DFT results

C18H28N2O9 (C2, #5)
functional: r²SCAN+SOC
spin splitting of the valence band: 0.00 meV
spin-orbit-induced spin splitting in the conduction band: 0.00 meV

In2Se (Cmcm, #63)
functional: r²SCAN+rVV10
B0: 42 GPa

Fe4Pd15Bi (P4/mmm)
functional: r²SCAN
DOS at EF with SOC: 0.44 per eV per atom

Ir2As2TeSe (P21)
functional: vdW-DF-cx
calculated band-gap energy: 0.97 eV

Ba2AuAs (Fm-3m, #225)
functional: r²SCAN+rVV10
energy above the ground-state hull: 16 meV atom⁻¹
E_coh: 3.97 eV atom⁻¹
calculated density: 7.31 g cm⁻³
formation energy with SOC: -1.114 eV atom⁻¹

CO2 (P42/mnm, #136), (101) slab, O-terminated, with C beneath, from the bulk band edges
functional: r²SCAN+rVV10
surface ionization potential: 9.01 eV

KCuPuBr5 (C2/c, #15)
functional: r²SCAN+rVV10
me*[001]: 15 m₀
electron effective mass me* along the b direction: 23 m₀
electron effective mass perpendicular to the bc plane: 35 m₀

CoPdRhS4 (Imma, #74)
functional: r²SCAN
interband contribution to ε2 at 0.5 eV: 40
interband contribution to ε2 at 0.75 eV: 20
interband contribution to ε2 at 1 eV: 8.4
interband contribution to ε2 at 1.25 eV: 8.6
interband contribution to ε2 at 1.5 eV: 12
interband contribution to ε2 at 2 eV: 15

MoMnSi (P-62m, #189)
functional: r²SCAN+SOC
m_orb(Mo) for M ∥ [210]: 0.001 Bohr magnetons
orbital magnetic moment of molybdenum with spins along c: 0.002 Bohr magnetons

Cs3LaAc2Te6 (C2/m)
functional: r²SCAN shifted to the HSE06 gap+SOC
long-wavelength refractive index: 2.34
high-frequency relative permittivity: 5.46
refractive index at a wavelength of 589 nm: 2.58
long-wavelength Δn: 0.099
Δn(589 nm): 0.174
photon energy at which the direct absorption coefficient reaches 1 μm⁻¹: 2.52 eV

Cu6ZnAl5 (Immm, #71)
functional: r²SCAN
interband contribution to ε2 at 3 eV: 14
interband contribution to ε2 at 5 eV: 5.4

TiMoC2 (R-3m, #166), (10-10) slab, 5.3 Å thick layer
functional: BEEF-vdW
remark: doubtful: it includes the strain energy of another functional's geometry
surface energy σ: 3.11 J/m^2

BaAgTeF (P4/nmm, #129)
functional: r²SCAN
formation energy per atom: -2.20 eV atom⁻¹

amorphous Al0.56Hf0.34Ti0.1O1.72
functional: r²SCAN+rVV10
remark: a learned potential made the glass; this method failed its lab check; its conductivities tend to be low
κAF at 100 K: 0.391 W/(m·K)
κAF at 150 K: 0.602 W/(m·K)
κAF at 200 K: 0.773 W/(m·K)
κAF at 250 K: 0.902 W/(m·K)
κAF at 400 K: 1.12 W/(m·K)
κAF at 500 K: 1.19 W/(m·K)

Sc2InGe2 (P4/mbm, #127)
functional: r²SCAN
number of 4s electrons per germanium atom in filled states: 1.3
band center ε_4s − EF of occupied Ge states: -9.37 eV
number of 4p electrons per germanium atom in filled states: 3.1
band center ε_4p − EF of occupied Ge states: -3.59 eV

Zn2Sn2Sb3As (C2, #5)
functional: HSE06+SOC
number density of carriers of each sign without doping at 300 K: 1e+15 cm^-3
number density of carriers of each sign without doping at 600 K: 1.8e+17 cm^-3
number density of carriers of each sign without doping at 900 K: 1.6e+18 cm^-3

LiEuAs (Pnma, #62)
functional: r²SCAN
elastic tensor component C44: 45.5 GPa
elastic tensor component C55: 33.6 GPa
elastic tensor component C66: 45.4 GPa

TiVMo4 (P4/mmm)
functional: r²SCAN
width of the energy range where the principal components of Re ε differ in sign: 0.00 eV
interband ε2 averaged over 800–2500 nm: 47

Ag(001) bonded to Li3PO4(110)
functional: r²SCAN+rVV10
remark: this method failed a lab check: a work of adhesion's change between two substrates
interfacial cleavage energy: 0.40 J/m^2
work of adhesion Wad (at most 2γ_metal): 0.40 J/m^2
equilibrium contact angle: 134 degrees

BaV2O6 (C222), (010) surface, atoms: as cut, against: SiC
functional: r²SCAN
surface ionization potential (semilocal DFT): 5.32 eV
surface electron affinity (semilocal DFT): 2.02 eV

Cs2Mg3H8 (C2/m, #12)
functional: r²SCAN
avg. Bader vol. (Cs): 39.0 Å³
avg. Bader vol. (Mg): 6.1 Å³
avg. Bader vol. (H): 15.1 Å³

Lu2ReC2 (Pnma, #62)
functional: r²SCAN
elastic tensor component C11: 281 GPa
elastic tensor component C12: 54.4 GPa
elastic tensor component C13: 85.1 GPa
elastic tensor component C22: 310 GPa
elastic tensor component C23: 65.7 GPa
elastic tensor component C33: 268 GPa

C12H36AlCl3O6S6 (R-3, #148)
functional: r²SCAN+rVV10
number of 2p electrons per oxygen atom in filled states: 4.9
normalized first moment of the occupied O 2p projected density of states about the VBM: -3.82 eV
number of 3p electrons per sulfur atom in filled states: 2.7
normalized first moment of the occupied S 3p projected density of states about the VBM: -4.66 eV
number of 3p electrons per chlorine atom in filled states: 5.8
normalized first moment of the occupied Cl 3p projected density of states about the VBM: -0.27 eV

Ga2Al2As3Sb (Cmm2, #35), under uniaxial strain of +2% in the [010] direction
functional: HSE06
longest Sb–neighbour distance in the first coordination sphere: 2.620 Å
average lateral strain: -0.468 %

MgCrO4 (C2/m, #12)
functional: r²SCAN
number of 3d electrons per chromium atom in filled states: 3.9
normalized first moment of the occupied Cr 3d projected density of states about the VBM: -3.87 eV
number of 2p electrons per oxygen atom in filled states: 4.8
normalized first moment of the occupied O 2p projected density of states about the VBM: -2.34 eV

Rb6NiSi2O8 (P-1, #2)
functional: r²SCAN+U
number of 2p electrons per oxygen atom in filled states: 5.2
normalized first moment of the occupied O 2p projected density of states about the VBM: -2.47 eV

LaRu (P63/mmc, #194)
functional: r²SCAN
number of 5d electrons per lanthanum atom in filled states: 2.1
band center ε_5d − EF of occupied La states: -1.84 eV
number of 4f electrons per lanthanum atom in filled states: 0.2
band center ε_4f − EF of occupied La states: -1.45 eV
number of 4d electrons per ruthenium atom in filled states: 7.3
band center ε_4d − EF of occupied Ru states: -2.10 eV

Ba2Ag2CuZnF14 (C2/c, #15)
functional: r²SCAN
first-order pressure coefficient of the electronic gap: -7.4 meV/GPa
calculated volume deformation potential of the band gap aV: 0.46 eV
calculated direct band gap deformation potential ∂Eg,dir/∂ln V: 0.46 eV
logarithmic derivative of the magnetic moment with respect to volume: 0.04
bulk modulus −V(∂P/∂V): 61.6 GPa

NiMn3Cr2(PO4)6 (P1, #1)
functional: r²SCAN+U shifted to the HSE06 gap
calculated absorption onset energy minus bandgap: 0.13 eV
photon energy at which the direct absorption coefficient reaches 10 μm⁻¹: 2.80 eV
optical absorption coefficient for vertical transitions at a wavelength of 589 nm: 0.80 per μm
ideal solar cell efficiency for a 0.5 μm thick absorber with direct absorption only: 18.3 %

palmierite-type Sr3V2O8(0001) covered by rhombohedral KLaTe2(0001)
functional: r²SCAN+rVV10
work of separation (WoS): 0.72 J/m^2
minimum interfacial distance: 2.50 Å
interfacial dipole: -0.48 eV

CaAg8 (I4/mmm, #139)
functional: r²SCAN
ρλ product along the least favorable axis: 12.3 ×10⁻¹⁶ Ω m²

ZnGaAlSe4 (I-4, #82), for T = 600 K
functional: r²SCAN
median free path of the heat carriers: 56 nm
median velocity of the phonons responsible for heat conduction: 2.3 km s⁻¹
median heat-carrier lifetime: 21 ps